First-principles data

FeRh₂O₄ (iron rhodium oxide) (No. 141) by r2SCAN+U → theoretical lowest direct bandgap 1.22 eV